Q: What does r²SCAN give for Ga₇Pt₄Sr₃ (space group P1̄)?
A: The density of states within about 0.4 eV of the Fermi level is 0.398 states/eV per atom.